Simulation summary

Q: What does r²SCAN give for Ba3HfSn2O9 (P-3m1)?
A: The mean on-site interatomic force constant (IFC) for Ba is 108 N/m, the mean on-site interatomic force constant (IFC) for Hf is 373 N/m, the mean on-site interatomic force constant (IFC) for Sn is 411 N/m and the mean on-site interatomic force constant (IFC) for O is 172 N/m.

Q: What does r²SCAN give for magnesium orthogermanate (Imma, orthorhombic)?
A: The mean on-site interatomic force constant (IFC) for Mg is 210 N/m, the mean on-site interatomic force constant (IFC) for Ge is 422 N/m and the mean on-site interatomic force constant (IFC) for O is 245 N/m.

Task: estimate the r2SCAN+rVV10 result for α-N (Pa-3).
Answer: mean on-site interatomic force constant (IFC) for N 804 N/m

Q: What does r2SCAN+rVV10 give for haydeeite (Cu3Mg(OH)6Cl2)?
A: The mean on-site interatomic force constant (IFC) for Cu is 224 N/m, the mean on-site interatomic force constant (IFC) for Mg is 158 N/m, the mean on-site interatomic force constant (IFC) for O is 410 N/m, the mean on-site interatomic force constant (IFC) for H is 263 N/m and the mean on-site interatomic force constant (IFC) for Cl is 46 N/m.

Q: What does r²SCAN give for SrGaPO (P63mc, hexagonal)?
A: The mean on-site interatomic force constant (IFC) for Sr is 116 N/m, the mean on-site interatomic force constant (IFC) for Ga is 195 N/m, the mean on-site interatomic force constant (IFC) for P is 148 N/m and the mean on-site interatomic force constant (IFC) for O is 168 N/m.